Simulation summary

With r2SCAN+U, we obtain for RbNpSn2Br8 (P2/m) an E_above_hull of 68 meV atom⁻¹ and a crystal density of 4.35 g/cm^3.

With DFT-r2SCAN, we obtain for NbVPt₂ (Cmmm) (remark: The state that began with all its spins parallel has lost its moments, and lies 70 meV per spin above this order in r2SCAN, which is far less than parallel spins do in the model. So its spins don't follow the model, and none of these values can be relied on) a ⟨μ_spin(V)⟩ including induced moments of 1.37 μ_B.

With rVV10, we obtain for TiMnTe₄ (P-3m1) (under 0.5 GPa) a lowest optical phonon frequency at Γ (imaginary shown as negative) of 26.70 cm-1.

With DFT-r2SCAN, we obtain for K2NiCr2Se6 (C2/m) an electron effective mass along the b axis of 2.9 mₑ, a me* at 8° from the (100) plane normal of 3.2 mₑ and an electron effective mass along a direction 8° from [001] of 5.4 mₑ.